DFT results

sodium hexathiohypodiphosphate (Na<sub>4</sub>P<sub>2</sub>S<sub>6</sub>) (space group C2/m, #12) by derived from diffusion Monte Carlo on cohesion (with LDA's fixed nodes) and from the RPA on formation and cohesion (on r2SCAN's orbitals) → cohesive-energy deficit in the random-phase approximation (RPA) 0.12 eV per atom
TiNbV<sub>2</sub>N<sub>4</sub> (space group P4/mmm, #123), biaxially strained by +1% in the (110) plane by r²SCAN → V/N 9.6 Å3/atom
Ag2CuPTe4 (space group No. 82) by r2SCAN+rVV10 → calculated density 6.04 g cm⁻³
LaPtAgAl<sub>2</sub> (space group P4/nmm, #129) by r²SCAN → ħω_p 4.5 eV, square root of the mean-square Fermi velocity 0.52 ×10⁶ m/s, spin-summed Fermi-level DOS 0.58 per eV per atom, λ 0.57, electron–phonon transport coupling constant λ<sub>tr</sub> 0.60, λ<sub>tr</sub>-weighted median phonon energy 10 meV
Ba<sub>2</sub>SrSeO<sub>6</sub> (space group Fm-3m, #225), p-type transport by HSE06 + SOC → thermopower at 300 K for a doping level of 1e+18 cm⁻³ 769 μV K⁻¹, thermopower at 300 K for a doping level of 1e+19 cm⁻³ 571 μV K⁻¹, thermopower at 300 K for a doping level of 1e+20 cm⁻³ 374 μV K⁻¹, thermopower at 300 K for a doping level of 1e+21 cm⁻³ 187 μV K⁻¹
VFeRhPt (space group Pmmm, #47), +1% [001] uniaxial strain by r2SCAN+rVV10 (remark: doubtful) → density of states within about 0.2 eV of the Fermi energy 0.504 states/eV per atom, Fermi velocity averaged over the Fermi surface 3.922 10⁵ m/s, spin polarization near E<sub>F</sub> -75.69 %, highest spin magnetic moment among all atomic sites 3.159 μ_B
BaGd<sub>2</sub>NiO<sub>5</sub> (space group Immm, #71) by r2SCAN+U → energy above the convex hull 0.0 meV per atom, calculated density 7.73 g cm⁻³
LiTi<sub>2</sub>C (space group Cm, #8) by vdW-DF-C09 → density of states within about 0.4 eV of the Fermi energy 0.798 states/eV per atom
Mn<sub>2</sub>Ni<sub>9</sub>Zn (space group P4/mmm, #123) by r²SCAN → net magnetization 1.00 μB per atom
Mn<sub>2</sub>Au<sub>2</sub>Te (space group I-4m2, #119) by r2SCAN+rVV10 → ΔE<sub>f</sub> -0.34 eV per atom
C8H16N2O4 (space group P21) by r2SCAN + SOC → SOC-induced valence-band spin splitting 2 meV, SOC-induced conduction-band spin splitting 0.00 meV
Cs<sub>2</sub>WOF<sub>6</sub> (001) (space group Cm, #8) by r²SCAN → specific surface energy 0.10 J m⁻²
iridium triarsenide (IrAs<sub>3</sub>) (space group Im-3, #204), Ir vacancy defect (Vac<sub>Ir</sub>) by r2SCAN with HSE06 band edges (remark: further charges may be stable) → number of unpaired electrons per defect of charge -2 1, number of unpaired electrons per defect of charge -3 0.00
Ca<sub>2</sub>MgGe<sub>2</sub> (space group P4/mbm, #127) by r²SCAN → λ at the reflectance dip 610 nm, dip reflectance 33 %
Sr<sub>3</sub>AsP (space group P2<sub>1</sub>/c, #14), T/K = 600 by r2SCAN+rVV10 → 50% quantile of the κ<sub>L</sub>-weighted phonon frequency distribution 33 cm^-1, 90% quantile of the κ<sub>L</sub>-weighted phonon frequency distribution 121 cm^-1
Pnma SrY2O4(001) on Fm-3m BaTe(100) by r2SCAN+rVV10 with HSE06 band edges → VBO (SrY<sub>2</sub>O<sub>4</sub> relative to BaTe) -1.97 eV, CBO (SrY<sub>2</sub>O<sub>4</sub> relative to BaTe) 1.29 eV